First-principles data

r2SCAN+U, by a search for non-collinear orders gives MoFe₂O₄ (space group C2/m, no. 12) a net magnetisation with non-collinear spins allowed of 0.60 μB per formula unit.